{"compound": "CuHg2GaTe3S", "space_group": "Cm", "method": "HISS+SOC", "unit cell volume [Å³]": 451.7, "number of formula units Z": 2}
{"compound": "MoTa", "space_group": "Cmmm, #65", "method": "DFT (PBEsol)", "unit cell volume (4 atoms) [Å³]": 65.40}
{"compound": "Ir2VTa", "space_group": "P4/mmm, #123", "method": "DFT (PBEsol)", "conventional cell volume [Å³]": 58.10, "number of formula units Z": 1, "volume per atom [Å³]": 14.53}
{"compound": "Ta3NaCs2O9", "space_group": "P-3m1, #164", "method": "DFT (PBEsol)", "cell volume V [Å³]": 199.2, "number of formula units Z": 1}